Simulation summary

1. orthorhombic ZrTaGa2 in Pnma, No. 62: DFT (r2SCAN) energy above hull 94 meV/atom, cohesive energy 5.30 eV/atom, states at Fermi level 0.41 per eV per atom, unenhanced Sommerfeld coefficient 3.84 mJ/(mol K²), density 9.62 g/cm³, formation energy with spin-orbit coupling -0.468 eV/atom
2. tetragonal Sc5GaGe2 in I4/mcm, No. 140: DFT (r2SCAN) energy above hull 62 meV/atom, cohesive energy 4.59 eV/atom, states at Fermi level 0.48 per eV per atom, unenhanced Sommerfeld coefficient 8.96 mJ/(mol K²), density 4.45 g/cm³
3. monoclinic CaPd3Al in Cm, No. 8: DFT (r2SCAN) energy above hull 84 meV/atom, cohesive energy 4.32 eV/atom, states at Fermi level 0.27 per eV per atom, unenhanced Sommerfeld coefficient 3.25 mJ/(mol K²), density 7.12 g/cm³
4. orthorhombic Ca4Ni4Si3 in Cmcm, No. 63: DFT (r2SCAN) energy above hull 5 meV/atom, cohesive energy 4.26 eV/atom, states at Fermi level 0.39 per eV per atom, unenhanced Sommerfeld coefficient 10.1 mJ/(mol K²), density 3.90 g/cm³
5. Tm5Ir3 in P63/mcm: DFT (r2SCAN) (remark: 4f levels left out) energy above hull 45 meV/atom, states at Fermi level 0.48 per eV per atom, unenhanced Sommerfeld coefficient 9.04 mJ/(mol K²), density 13.43 g/cm³, formation energy with spin-orbit coupling -0.944 eV/atom
6. CaIrSn2 in Cmcm: DFT (r2SCAN) energy above hull 0.0 meV/atom, cohesive energy 4.56 eV/atom, states at Fermi level 0.34 per eV per atom, unenhanced Sommerfeld coefficient 3.24 mJ/(mol K²), density 8.77 g/cm³, formation energy with spin-orbit coupling -0.620 eV/atom
7. orthorhombic V2RuIr in Amm2, No. 38: DFT (r2SCAN) energy above hull 18 meV/atom, cohesive energy 6.14 eV/atom, states at Fermi level 0.58 per eV per atom, unenhanced Sommerfeld coefficient 5.48 mJ/(mol K²), density 12.08 g/cm³, formation energy with spin-orbit coupling -0.454 eV/atom
8. hexagonal LaAgAs in P6_3/mmc, No. 194: DFT (r2SCAN) energy above hull 305 meV/atom, cohesive energy 4.14 eV/atom, states at Fermi level 0.81 per eV per atom, unenhanced Sommerfeld coefficient 5.73 mJ/(mol K²), density 7.44 g/cm³